Computed values

AlTeI (C2/m, monoclinic) was studied in r2SCAN shifted to the HSE06 gap + spin-orbit coupling, where its theoretical absorption onset relative to the band gap equals 0.49 eV, its absorption threshold for vertical transitions at α = 10 μm⁻¹ equals 3.78 eV, its direct absorption coefficient at 589 nm equals 0.00 per μm and its ideal PCE at 0.5 μm absorber thickness (direct transitions only) equals 7.3 %. BaAgScSeS2 (Cmcm, orthorhombic) was studied in r2SCAN shifted to the HSE06 gap, where its theoretical absorption onset relative to the band gap equals 0.20 eV, its absorption threshold for vertical transitions at α = 10 μm⁻¹ equals 3.02 eV, its direct absorption coefficient at 589 nm equals 0.23 per μm and its ideal PCE at 0.5 μm absorber thickness (direct transitions only) equals 14.4 %.